Calculated properties

[r2SCAN+rVV10 with HSE06 band edges] hexagonal CuAlO₂(101̄0) deposited on cubic ZnSe(100): valence offset (film less substrate) = -1.29 eV, conduction offset (film less substrate) = -0.13 eV